Calculated properties

Calculations on TiPt5Sb in P4/mmm with r2SCAN yield a solar absorptance of an opaque sample of 38 %, a visible light transmittance of a 10 nm film of 9 % and an average interband contribution to Im(ε) in the 800–2500 nm range of 35.
With r2SCAN+rVV10, we obtain for tetragonal MgF2 (100) grown on cubic LaAlO3 (110), fit 2 a W_sep of 1.86 J m⁻², a smallest cross-interface atomic separation of 1.93 Å and a dipole-induced potential shift at the interface of 0.713 eV.
Calculations on Cu2MoWO7 in P-1 with PBEsol (remark: doubtful) yield an average ε∞ of 12.23 and a directionally averaged long-wavelength refractive index of 3.498.
With r2SCAN, we obtain for ZrNi4Au in F-43m a μ_0M_s of 0.093 T and a spin polarization ratio at the Fermi level of -23 %.
With r2SCAN, we obtain for Cu3Co(PO4)4 in Pm a calculated bandgap energy of 0.09 eV.
With r2SCAN+U, we obtain for SrZnCoF6 in P-31c an E_above_hull of 21 meV/atom and a density ρ of 4.22 g/cm3.
Calculations on PbCdF6 in R-3 with r2SCAN yield a calculated Eg (direct) of 3.06 eV and a calculated electronic band gap Eg with SOC included of 3.06 eV.
With r2SCAN, we obtain for the (100) facet of MgAgAs-type ScAuSn (outermost layer a half-occupied layer of Au, subsurface ScSn) a displacement of surface gold atoms away from the middle of the slab of -0.47 Å.